Simulation summary

When Ir₆Ga₅Al (Immm) is calculated with r2SCAN meta-GGA, the ΔE_f is -0.53 eV atom⁻¹. When AgGaI₃Br (P1) is calculated with r2SCAN+rVV10, the ΔE_f is -0.55 eV atom⁻¹. When Mg₂Pd₂Pt₄B (I4/mmm) is calculated with r2SCAN meta-GGA, the ΔE_f is -0.69 eV atom⁻¹. When RbBi₂Cl₇ (Cmmm) is calculated with r2SCAN+rVV10, the ΔE_f is -1.43 eV atom⁻¹. When LaYMgO₄ (Pnma) is calculated with r2SCAN meta-GGA, the ΔE_f is -3.39 eV atom⁻¹. When Cs₂BeF₄ (Pnma) is calculated with r2SCAN+rVV10, the ΔE_f is -3.36 eV atom⁻¹. We ran DFT (PBEsol) on B₃N₂P (C222) and found that its ΔE_f is -0.58 eV atom⁻¹. When BaY₂ZnO₅ (Pnma) is calculated with PBE0, the ΔE_f is -3.01 eV atom⁻¹. We ran HSE06 hybrid DFT on HfTiZr6 (Cmmm) and found that its ΔE_f is 0.17 eV atom⁻¹. When HfNbF₆ (Fm-3m) is calculated with RPA@r2SCAN (remark: doubtful: a missing or small moment may come from starting with too little spin, or none), the ΔE_f is -3.05 eV atom⁻¹. When RhPdGe2 (P21/m) is calculated with r2SCAN meta-GGA, the ΔE_f is -0.51 eV atom⁻¹. We ran TPSS on Sc₃Mn₂IrSnGe₂ (Amm2) (remark: doubtful: it includes the strain energy of another functional's geometry) and found that its ΔE_f is -0.62 eV atom⁻¹. When CBi2 (P-3m1) is calculated with r2SCAN+rVV10, the ΔE_f is 0.04 eV atom⁻¹. We ran r2SCAN meta-GGA on Ti₃O (P312) and found that its ΔE_f is -1.52 eV atom⁻¹. When CaLaPdCu (Amm2) is calculated with MACE-MPA-0 (machine-learned potential), the ΔE_f is -0.49 eV atom⁻¹. We ran SCAN+rVV10 on CaLa2AlO (P4/mmm) and found that its ΔE_f is -1.48 eV atom⁻¹. When BaCuAl₃ (I4mm) is calculated with r2SCAN meta-GGA, the ΔE_f is -0.24 eV atom⁻¹. When ordered Ge₀.₅Sn₀.₅S₀.₇₅Se₀.₂₅ (R3m) is calculated with r2SCAN meta-GGA (remark: doubtful: it relaxed to a cell whose proportions differ from the given one's by over 8%), the ΔE_f is -0.29 eV atom⁻¹. We ran r2SCAN meta-GGA on Sc₈CP₃S₄ (R-3m) and found that its ΔE_f is -1.84 eV atom⁻¹. We ran rVV10 on C₁₀H₆Br₂AuI₄N₂ (P-1) and found that its ΔE_f is -0.06 eV atom⁻¹. When Pt₃O₈ (R-3) is calculated with vdW-DF2 (remark: doubtful: it includes the strain energy of another functional's geometry), the ΔE_f is -0.37 eV atom⁻¹. When Hf₂MnIr (Fm-3m) is calculated with r2SCAN meta-GGA, the ΔE_f is -0.61 eV atom⁻¹. We ran GAM on K₂AgCl (Cmcm) and found that its ΔE_f is -0.91 eV atom⁻¹. We ran HSE06 hybrid DFT on SrReO₃ (C2/m) (remark: doubtful: it includes the strain energy of another functional's geometry) and found that its ΔE_f is -2.16 eV atom⁻¹. When ScHfTi₂N₄ (P2/m) is calculated with MS0, the ΔE_f is -1.87 eV atom⁻¹. When MgZn2Se3 (I-4m2) is calculated with r2SCAN meta-GGA, the ΔE_f is -1.04 eV atom⁻¹. We ran r2SCAN+rVV10 on Rb2KEuCl6 (R-3m) and found that its ΔE_f is -2.30 eV atom⁻¹. When CuMgPdO4 (Imma) is calculated with r2SCAN meta-GGA, the ΔE_f is -1.26 eV atom⁻¹. When MnAu₈ (I4/mmm) is calculated with r2SCAN meta-GGA, the ΔE_f is -0.10 eV atom⁻¹. When Li2PtCl4 (P4/mmm) is calculated with r2SCAN meta-GGA, the ΔE_f is -1.29 eV atom⁻¹. We ran r2SCAN meta-GGA on Cd₄BeTe₅ (R3m) and found that its ΔE_f is -0.49 eV atom⁻¹. When KTlCdGeTe4 (I222) is calculated with r2SCAN+rVV10, the ΔE_f is -0.53 eV atom⁻¹.